| formula | theory | remark | result |
|---|---|---|---|
| Fm-3m Au(110) on Fdd2 Ba3P4(110) | r²SCAN+rVV10 | this method failed a lab check: work of separation | work of separation 1.55 J/m² |
| Zr5Si3 (0001)/Ca (111) | r²SCAN+rVV10 | - | work of separation 1.82 J/m²; shortest distance across 2.93 Å; contact potential 0.906 eV |
| YAg (100)/ZrSi2 (010) | r²SCAN+rVV10 | - | work of separation 4.10 J/m²; shortest distance across 2.93 Å; contact potential -2.18 eV |
| I41/amd In2S3(001) on Pnma SrH2(100) | r²SCAN+rVV10 | - | work of separation 1.08 J/m²; shortest distance across 1.89 Å; interface dipole 0.79 eV |
| tetragonal PbTiO3 (100)/RbGeI3 (110) | r²SCAN+rVV10 | - | work of separation 0.227 J/m²; shortest distance across 3.04 Å; interface dipole 0.277 eV |
| ZrSi2 (010)/4H SiC (11-20) | r²SCAN+rVV10 | this method failed a lab check: work of separation | work of separation 3.80 J/m² |
| P-6m2 WN(0001) on I4/mmm Sr4P2O(001) | r²SCAN+rVV10 | this method failed a lab check: work of separation | work of separation 2.34 J/m² |
| BiNbO4 (010)/Ta3N5 (001), lattice match 2 | r²SCAN+rVV10 | - | work of separation 1.48 J/m²; shortest distance across 1.97 Å; interface dipole -0.924 eV |
| HfC (100)/Cu (100) | r²SCAN+rVV10 | - | work of separation 2.34 J/m²; shortest distance across 2.02 Å; contact potential -0.707 eV |
| TiAlN2 (001) [rock salt (100)]/As2S3 (010) | r²SCAN+rVV10 | this method failed a lab check: work of separation | work of separation 1.56 J/m² |
| In (101) on Ca-terminated CaSnO3 (010) | r²SCAN+rVV10 | this method failed its lab check | work of separation 0.77 J/m²; work of adhesion (at most twice the metal's surface energy) 0.77 J/m²; contact angle 61 degrees |
| ZrB2 (0001)/Cu2CdSiTe4 (103) | r²SCAN+rVV10 | this method failed a lab check: work of separation | work of separation 2.78 J/m² |